Computed values

We ran r²SCAN+rVV10 on MnSeF (space group P3m1) and found that its work function difference ΔΦ between the two faces of the monolayer is 0.47 eV, its net magnetisation M of the isolated layer is 4 μB per formula unit, its monolayer thickness excluding van der Waals radii is 2.55 angstrom, its relaxation strain of the exfoliated layer is -0.6 %, its bulk layer spacing d is 5.31 angstrom and its closest interlayer contact distance is 3.41 angstrom.

When Ag2NiPbO4 (space group P2/m) is calculated with CHGNet 0.3.0 (machine-learned potential) (remark: not the ground state), the polycrystalline shear modulus in the Voigt-Reuss-Hill approximation is 23.63 GPa, the VRH Young's modulus is 65.14 GPa, the VRH Poisson's ratio is 0.379, the polycrystalline longitudinal elastic wave velocity v_l is 3.962 km s⁻¹, the transverse acoustic velocity v_T in polycrystalline form is 1.751 km s⁻¹ and the θ_D from elastic constants is 240.2 K.

We ran DFT-r2SCAN on the (01-12) surface of ZnCr3(SO4)6 (space group R3) (ending in half a plane of O over O) and found that its E_vac − E_F is 7.99 eV.

When TiO (space group P-62m) is calculated with vdW-DF3-opt2, the density of states within about 0.4 eV of the Fermi energy is 0.260 states/eV per atom.

When a (010)-oriented Li3BiSiO5 surface (space group Pna2_1) is calculated with DFT-r2SCAN, the surface IP is 4.83 eV.

We ran DFT-r2SCAN on Y4In2CN (space group P-3m1) and found that its ε_2^inter(3 eV) is 5.5 and its ε_2^inter(5 eV) is 7.7.

We ran DFT-HSE06 on ZnAl2Se2S2 (space group C2) and found that its optical dielectric constant is 5.07, its n is 2.25, its double refraction is 0.021, its below-bandgap Fresnel reflectance is 0.148 and its electronic polarizability α_e is 21.7 Å³ per formula unit.

When the V(Cd)^{0} defect in PbCd6O8 (space group Fm-3m) is calculated with r²SCAN with the RPA's correction, the RPA-corrected cadmium vacancy formation energy is 5.26 eV.